Calculated properties

BaWF6 [P312]
functional: PET-MAD-S 1.6 (machine-learned potential)
volume of the conventional unit cell: 152.9 Å³
number of atoms in the cell: 8

GdNb4C5 [R-3m]
functional: r²SCAN
volume of the conventional unit cell (hexagonal axes): 362.4 Å³
number of formula units Z: 3
volume per atom: 12.08 Å³

titanite-type CaSi2O5
functional: r²SCAN
volume of the conventional unit cell: 322.4 Å³
number of atoms in the cell: 32

IrScSi3 [I4mm]
functional: SevenNet-0 (machine-learned potential)
volume of the conventional unit cell: 161.4 Å³
number of formula units Z: 2
volume per atom: 16.14 Å³

HfNbS [P4/nmm]
functional: r²SCAN
volume of the conventional unit cell: 109.3 Å³
number of formula units Z: 2

LaYCu2Al6 [Amm2]
functional: HSE06
volume of the conventional unit cell: 378.8 Å³
number of formula units Z: 2

Tl2KCsF6 [F-43m]
functional: PBE
volume of the conventional unit cell: 898.6 Å³
number of formula units Z: 4
volume per atom: 22.46 Å³

LaRh2Pt3 [Cmmm]
functional: vdW-DF2
volume of the conventional unit cell (Z = 2): 243.0 Å³
volume per atom: 20.25 Å³

ordered Hf0.5Ti0.5O2 [P2_1/m]
functional: PBE
volume of the conventional unit cell: 132.5 Å³
number of atoms in the cell: 12

CuPdCo4Pt2 [P2/m]
functional: PBEsol
volume of the conventional unit cell: 99.91 Å³
number of atoms in the cell: 8

Ti4ScN4 [I4/m]
functional: r²SCAN
volume of the conventional unit cell (Z = 2): 196.6 Å³

C40 CrSi2 [P6222]
functional: PBEsol
volume of the conventional unit cell (9 atoms): 104.3 Å³

AlGaSiO4 [P6_3]
functional: r²SCAN
volume of the conventional unit cell (14 atoms): 201.5 Å³

IrRhPaBa [Pmmn]
functional: r²SCAN
volume of the conventional unit cell (8 atoms): 212.2 Å³

Ni3In [P63/mmc]
functional: N12
volume of the conventional unit cell (8 atoms): 100.5 Å³

Al8Pt2Rh5Ir [Fmmm]
functional: PET-OMat-S (machine-learned potential)
volume of the conventional unit cell: 887.4 Å³
number of atoms in the cell: 64

CaFeS2O8 [C2/m]
functional: MACE-MPA-0 (machine-learned potential)
volume of the conventional unit cell (24 atoms): 320.4 Å³
volume per atom: 13.35 Å³

gallium(II) oxide (GaO) [Pbca]
functional: r²SCAN
volume of the conventional unit cell (16 atoms): 229.1 Å³
volume per atom: 14.32 Å³

Ga2Al3P2As3 [R3m]
functional: revPBE
volume of the conventional unit cell (hexagonal axes): 696.7 Å³
number of atoms in the cell: 30
volume per atom: 23.22 Å³

AgCu2O10S2 [C2/m]
functional: r²SCAN
volume of the conventional unit cell (30 atoms): 355.8 Å³
volume per atom: 11.86 Å³

GaCaGe [C2/m]
functional: r²SCAN
volume of the conventional unit cell (Z = 4): 258.7 Å³

Ag5MgSr [I-4m2]
functional: r²SCAN
volume of the conventional unit cell: 289.5 Å³
number of atoms in the cell: 14

Ni2FePt12 [I4/m]
functional: SevenNet-0 (machine-learned potential)
volume of the conventional unit cell: 445.5 Å³
number of atoms in the cell: 30

Mo3W2Nb2 [C2/m]
functional: PBEsol
volume of the conventional unit cell (14 atoms): 223.7 Å³